MgZn3S4 in P-4m2 | PET-OMAD-S (machine-learned potential) | cell volume: 160.1 Å³ | number of formula units Z: 1
Mo2AlCo5 in No. 38 | GGA-PBEsol | cell volume: 185.2 Å³ | number of formula units Z: 2
Cd2SSe in Cm | MACE-MPA-0+D3(BJ) (machine-learned potential) | volume of the conventional unit cell: 432.9 Å³ | number of atoms in the cell: 16 | volume per atom: 27.05 Å³
SnCoH3 in No. 63 | GGA-PBE | unit cell volume: 221.7 Å³ | number of formula units Z: 4
SrPbTi2S6 in No. 123 | GGA-PBEsol | unit cell volume: 209.0 Å³ | number of formula units Z: 1
CaMg4Si3 in P4/mmm | r²SCAN | unit cell volume (8 atoms): 170.6 Å³
Ag3InSb2 in No. 63 | PET-OMAD-S (machine-learned potential) | unit cell volume (24 atoms): 543.8 Å³
Cu2MgSiTe4 in No. 31 | r2SCAN+rVV10 | unit-cell volume: 438.6 Å³ | number of formula units Z: 2 | volume per atom: 27.41 Å³
Ba2TlSbO6 in No. 87 | HSE | unit-cell volume: 295.5 Å³ | number of atoms in the cell: 20 | volume per atom: 14.77 Å³
Nb6CoZn6 in No. 166 | GGA-PBE | cell volume (hexagonal axes): 608.0 Å³ | number of atoms in the cell: 39 | volume per atom: 15.59 Å³
Bi2In2S5 in No. 164 | r2SCAN+rVV10 | unit cell volume (Z = 1): 219.0 Å³ | volume per atom: 24.33 Å³
Ba2Au3Zn2 in No. 63 | r²SCAN | conventional cell volume: 717.6 Å³ | number of formula units Z: 4 | volume per atom: 25.63 Å³